DFT results

Pt₃Sb₂S₂ (space group I2₁3, no. 199) by r2SCAN → unscreened Drude plasma energy 2.99 eV, position of the lowest plasmon resonance 19.62 eV, Q_LSP (−ε′/ε″) at 633 nm 0.14, solar absorptance α_s (opaque) 44 %, visible light transmittance of a 10 nm film 31 %, avg. Im ε_inter for λ from 800 to 2500 nm 44
CrAu8In2 (space group Immm) by r2SCAN → first-neighbor distance r(Cr–Au) 2.72 Å, first-neighbor distance r(Au–In) 2.81 Å, d_NN(Au–Au) 2.84 Å
gadolinium scandium oxide (space group Pnma, no. 62) by r2SCAN+rVV10 → largest atom-resolved magnetic moment 6.85 Bohr magnetons, J_s 0.00 T, FM stabilisation energy against the most favourable competing order -2 meV per magnetic atom
K₃Cu₂FeF₉ (space group P3̄m1, no. 164) by r2SCAN+U → heat of formation -2.52 eV atom⁻¹
LaCuHf₂N₄ (space group Cmcm, no. 63), lanthanum vacancy (VLa) by r2SCAN with HSE06 band edges → unpaired-spin count for q = -2 1, unpaired-spin count for q = -3 0.00
TaSi₅C₄Ge₂ (space group P3m1, no. 156) by HSE06 → V/N 13.5 Å³ per atom
S4I2O15 (space group P1), holes by HSE06 + spin-orbit coupling (remark: The holes are so heavy that they may hop rather than move in bands, which the calculation assumes) → max. power factor/τ (T = 300 K) 3.8 ×10¹⁰ W/(m K² s), max. power factor/τ (T = 600 K) 3.8 ×10¹⁰ W/(m K² s), max. power factor/τ (T = 900 K) 3.4 ×10¹⁰ W/(m K² s)
PdBi₃ (space group Im3̄, no. 204) by r2SCAN+rVV10 → Fermi-level density of states g(E_F) in the presence of SOC 0.57 per eV per atom
Ba₂InSbTe₅ (space group Cmc2₁, no. 36) by r2SCAN+rVV10 → occupation n_5p per Ba atom 6.0, occupied Ba 5p band center relative to the valence band maximum -13.17 eV, occupation n_5s per In atom 1.1, occupied In 5s band center relative to the valence band maximum -5.96 eV, occupation n_5p per In atom 1.8, occupation n_5s per Sb atom 1.9
KCuMnCl₆ (space group C2, no. 5) by r2SCAN+U+rVV10 → occupation n_3p per Cl atom 5.5, occupied Cl 3p band center relative to the valence band maximum -1.93 eV
ZrSeTe (space group P3̄m1, no. 164) by r2SCAN+D3(BJ) → heat of formation -1.32 eV atom⁻¹
aluminium tetraoxycarbide (space group Cmc2₁, no. 36), vanadium incorporated on the aluminum sublattice, 4a site (0, 0.4, 0.08), most favorable growth conditions for the defect by r2SCAN with HSE06 band edges → energy of defect formation with the Fermi level at the gap centre 3.13 eV
Hf₄VN₄ (space group I4/m, no. 87) by r2SCAN + spin-orbit coupling → magnetocrystalline anisotropy constant 0.58 MJ/m³, magnetic anisotropy energy (MAE) 0.40 meV per magnetic atom, magnetization due to electron spin 0.13 T
Ga₅P₃Se₃ (space group Pmm2, no. 25), electrons as charge carriers by r2SCAN + spin-orbit coupling → peak τ-scaled power factor σS²/τ at room temperature under the constraint abs(S) ≥ 100 μV K⁻¹ 2.5 ×10¹⁰ W/(m K² s), peak τ-scaled power factor σS²/τ at 600 K under the constraint abs(S) ≥ 100 μV K⁻¹ 41 ×10¹⁰ W/(m K² s)
Ti₃Bi (space group P6₃/mmc, no. 194) by PBEsol → mean density of states in a window of roughly ±0.4 eV centred on E_F 1.350 states/eV per atom, maximum zone-centre vibrational frequency of the computational cell 253.0 cm⁻¹
Zr₄CoSi (space group P4/mcc, no. 124) by r2SCAN → slope of ln(magnetic moment) vs. ln(volume) 2.59, K 124 GPa
β-tin(II) tetraborate, germanium incorporated on the boron sublattice (GeB), Wyckoff site 4b, x = 0.12, y = 0.67, z = 0.45, growth conditions minimizing the defect formation energy by r2SCAN with HSE06 band edges (remark: further charges may be stable) → energy of defect formation with the Fermi level at the gap centre 2.60 eV
MgFeAs₂O₇ (space group P2₁/c, no. 14) by HSE06 → largest absolute integrated magnetization in any Fe atomic sphere 3.37 Bohr magnetons
RbTlZn₂Cl₈ (space group P1̄, no. 2) by r2SCAN+rVV10 → heat of formation -1.39 eV atom⁻¹
Ca₂CdP₂ (space group Cmc2₁, no. 36), electrons as charge carriers by r2SCAN + spin-orbit coupling → Seebeck coefficient at room temperature and a carrier concentration of 1e+18 cm⁻³ -476 μV/K, Seebeck coefficient at room temperature and a carrier concentration of 1e+19 cm⁻³ -284 μV/K, Seebeck coefficient at room temperature and a carrier concentration of 1e+20 cm⁻³ -136 μV/K, Seebeck coefficient at room temperature and a carrier concentration of 1e+21 cm⁻³ -42 μV/K
Hf₄ZrS₁₀ (space group P3̄m1, no. 164), tantalum incorporated on the hafnium sublattice (TaHf) (site 2 of 2), 1 in every 12 substituted by r2SCAN+rVV10 (remark: doubtful: the moment doesn't fit the electron count, so bands are partly filled on this k-mesh) → net spin magnetic moment per cell 0.622 Bohr magnetons, largest single-site spin moment (m_max) 0.238 Bohr magnetons
WAl (space group P6₃/mmc, no. 194) by PBEsol → ab-plane ρ × λ 7.393 10⁻¹⁶ Ω m², ρ × λ parallel to the c axis 7.292 10⁻¹⁶ Ω m²
Ti2Se3S (space group Pm) by r2SCAN+rVV10 → real part of the dielectric constant at a wavelength of 633 nm -2.4, imaginary relative permittivity (2nk) at 633 nm 12
In2WBr6 (space group Fm-3m) by BEEF-vdW → heat of formation -0.70 eV atom⁻¹